Calculated properties

cubic Mn3Au intermetallic (Fm-3m)
functional: r²SCAN
largest atomic magnetic moment: 4.05 Bohr magnetons
saturation magnetisation μ_0M_s: 0.79 T
unsigned degree of spin polarisation at EF: 7 %
E(lowest non-FM order) − E(FM): -205.2 meV per magnetic atom

rhombohedral Zr2Mn3Be14 intermetallic (R-3m)
functional: r²SCAN
largest atomic magnetic moment: 2.63 Bohr magnetons
saturation magnetisation μ_0M_s: 0.00 T
unsigned degree of spin polarisation at EF: 0.00 %
E(lowest non-FM order) − E(FM): -161 meV per magnetic atom

layered perovskite Sr2MoO4 (I4/mmm)
functional: r²SCAN
largest atomic magnetic moment: 0.85 Bohr magnetons
saturation magnetisation μ_0M_s: 0.00 T
unsigned degree of spin polarisation at EF: 0.00 %
E(lowest non-FM order) − E(FM): -72 meV per magnetic atom

tetragonal strontium calcium vanadium oxide Sr4Ca11VO16 (I4/mmm)
functional: r²SCAN
remark: the magnetic order is undecided
largest atomic magnetic moment: 2.34 Bohr magnetons
saturation magnetisation μ_0M_s: 0.08 T
E(lowest non-FM order) − E(FM): 0.0 meV per magnetic atom

trigonal scandium titanium oxide ScTi8O6 (P-3m1)
functional: r²SCAN
remark: the magnetic order is undecided
largest atomic magnetic moment: 0.78 Bohr magnetons
saturation magnetisation μ_0M_s: 0.00 T
unsigned degree of spin polarisation at EF: 0.00 %

orthorhombic Ta2VNi6Ga3 intermetallic (Cmcm)
functional: r²SCAN
largest atomic magnetic moment: 1.46 Bohr magnetons
saturation magnetisation μ_0M_s: 0.00 T
unsigned degree of spin polarisation at EF: 0.00 %
E(lowest non-FM order) − E(FM): -42 meV per magnetic atom

tetragonal Ni3Pd5 intermetallic (P4/mmm)
functional: r²SCAN
largest atomic magnetic moment: 1.07 Bohr magnetons
saturation magnetisation μ_0M_s: 0.48 T
unsigned degree of spin polarisation at EF: 76 %
E(lowest non-FM order) − E(FM): 16 meV per magnetic atom

Ti2FeN (P4/nmm)
functional: r²SCAN
largest atomic magnetic moment: 2.54 Bohr magnetons
saturation magnetisation μ_0M_s: 0.15 T
unsigned degree of spin polarisation at EF: 8 %
E(lowest non-FM order) − E(FM): 5 meV per magnetic atom

Fe8CoP (P63/mmc)
functional: r²SCAN
largest atomic magnetic moment: 2.86 Bohr magnetons
saturation magnetisation μ_0M_s: 2.22 T
unsigned degree of spin polarisation at EF: 21 %
E(lowest non-FM order) − E(FM): 5 meV per magnetic atom

monoclinic Sr4Y4Mn2Fe2GaZr3O24 (Cc)
functional: r²SCAN
largest atomic magnetic moment: 3.88 Bohr magnetons
saturation magnetisation μ_0M_s: 0.00 T
E(lowest non-FM order) − E(FM): -32.7 meV per magnetic atom

IrMo3Te5 (C2/m)
functional: r2SCAN+rVV10
remark: the magnetic order is undecided
largest atomic magnetic moment: 0.29 Bohr magnetons
saturation magnetisation μ_0M_s: 0.01 T
unsigned degree of spin polarisation at EF: 7 %
E(lowest non-FM order) − E(FM): 0.0 meV per magnetic atom

cubic Co6RhPt intermetallic (Fm-3m)
functional: r²SCAN
largest atomic magnetic moment: 2.13 Bohr magnetons
saturation magnetisation μ_0M_s: 1.61 T
unsigned degree of spin polarisation at EF: 61 %
E(lowest non-FM order) − E(FM): 156 meV per magnetic atom

cubic Fe15Pd intermetallic (Pm-3m)
functional: r²SCAN
largest atomic magnetic moment: 2.88 Bohr magnetons
saturation magnetisation μ_0M_s: 2.48 T
unsigned degree of spin polarisation at EF: 65 %
E(lowest non-FM order) − E(FM): 166 meV per magnetic atom

tetragonal Fe2NiPt intermetallic (P4/mmm)
functional: r²SCAN
largest atomic magnetic moment: 3.13 Bohr magnetons
saturation magnetisation μ_0M_s: 1.65 T
unsigned degree of spin polarisation at EF: 56 %
E(lowest non-FM order) − E(FM): 8 meV per magnetic atom
experiment: Fe2NiPt (L1_0, P4/mmm): saturation magnetisation = 1.66 T (film on MgO, nominal 25 at.% Ni, SQUID magnetometry)

monoclinic Ni5Sn intermetallic (C2/m)
functional: r²SCAN
remark: the magnetic order is undecided
largest atomic magnetic moment: 0.50 Bohr magnetons
saturation magnetisation μ_0M_s: 0.28 T
unsigned degree of spin polarisation at EF: 61 %
E(lowest non-FM order) − E(FM): 3 meV per magnetic atom

tetragonal MoNi8 intermetallic (I4/mmm)
functional: r2SCAN+rVV10
largest atomic magnetic moment: 0.34 Bohr magnetons
saturation magnetisation μ_0M_s: 0.20 T
unsigned degree of spin polarisation at EF: 52 %
E(lowest non-FM order) − E(FM): 9 meV per magnetic atom